Simulation summary

r2SCAN run on monoclinic ScTi₃Mn₈ (Cm, No. 8) finished: unit cell volume (Z = 2) = 354.2 Å³
LAK run on wurtzite InAs finished: unit cell volume = 120.0 Å³, number of formula units Z = 2, volume per atom = 30.01 Å³